Calculated properties

Cr2 O8 Ti1 in C2/c; r2SCAN+rVV10; electron mass (at 7° from the normal to the ab plane): 3.5 m_e; electron mass (at 7° from a): 6.6 m_e; electron mass (along b): 11 m_e
C4 O6 in P21/c; DD-RSH-CAM+SOC; onset of strong absorption (10 per μm): 7.518 eV; reflectance at 589 nm: 5.427 %; refractive index at 589 nm: 1.607; extinction coefficient at 589 nm: 0.000; refractive index at 193 nm: 1.811; extinction coefficient at 193 nm: 0.000
C1 N4 Na4 Si1 in C2/m; PBEsol+D3(BJ); calculated smallest direct gap: 1.162 eV
Ba2 Np2 O7 in Imma; r2SCAN meta-GGA; electron density of states mass: 4.3 m_e; effective density of conduction states at 300 K: 2.2e+20 per cm³; distance to the next conduction band of its spin: 0.00 eV; distance to the conduction bottom of the other spin: 0.58 eV; hole mass: 3.8 m_e; hole density of states mass: 2.3 m_e
F3 K1 Sr1 in Pnma; r2SCAN meta-GGA; electron mass (along b): 0.55 m_e; electron mass (along c): 0.57 m_e; electron mass (along a): 0.57 m_e
Ge1 N6 Ti2 W1 in R3; r2SCAN meta-GGA; density: 6.93 g/cm³; cohesive energy: 5.73 eV/atom
Hg2 Mg1 Te4 Zn1 in P3m1, shear strain of +3.38% between the [11-20] and [0001] directions; PET-OMat-S (machine-learned potential); lowest optical phonon at the zone centre (negative if imaginary): 18.03 cm⁻¹
niobium oxide diiodide in C2; r2SCAN + spin-orbit coupling (remark: The undoped crystal's own electrons and holes change the coefficient by 10 μV/K or more up to 10¹⁹ per cm³ at 900 K, and the second set's often at heavier doping and lower temperature too. Those values, of which some even have their sign reversed, hang on the gap, and on giving electrons and holes the same relaxation time. r2SCAN usually makes a gap too narrow. HSE06 gives these bands a gap of 1.61 eV); undoped conductivity over relaxation time (600 K): 0.00072 ×10¹⁸ per Ω m s; undoped conductivity over relaxation time (900 K): 0.033 ×10¹⁸ per Ω m s
S1 Zr2 in Pnma; r2SCAN meta-GGA; plasma frequency: 2.09 eV; rms Fermi velocity: 2.31 ×10⁵ m/s; resistivity times mean free path: 27.9 ×10⁻¹⁶ Ω m²; lowest plasma frequency: 1.68 eV; highest plasma frequency: 2.47 eV; resistivity times mean free path along best axis: 20.9 ×10⁻¹⁶ Ω m²
Ga4 Mg2 Sn1 (310) in I4/mmm; r2SCAN meta-GGA; surface energy: 0.68 J/m2
TaNi2Te2 in Pnma, neutral Te vacancy, site 4c at 0.09 0.25 0.89, Te-rich; r2SCAN+rVV10; formation energy: 2.21 eV
B1 O3 P1 Sr3 in P63/mmc; HSE06 hybrid DFT; calculated band gap: 2.91 eV
strontium nitride fluoride in Fd-3m, S(N); HSE06 hybrid DFT; transition level above valence band (+1/0): 2.44 eV; transition level below conduction band (+1/0): 0.01 eV
Cu1 Mn1 Pt3 in Cmcm; r2SCAN meta-GGA; sizes of spin moments (with spin-orbit coupling, Mn): 3.91 μB
CdCON2H4Cl2 in P-1, V(N), Wyckoff position 2i (0.23, 0.84, 0.42), chemical potentials set by the decomposition products; r2SCAN+rVV10 with HSE06 band edges (remark: further charges may be stable); formation energy with Fermi level in mid gap: 1.66 eV
GeSb2Se2Te2 in R-3m, +1% biaxial strain in the (10-10) plane; DFT (PBEsol) (remark: without LO-TO splitting); highest zone-center phonon frequency: 174 cm-1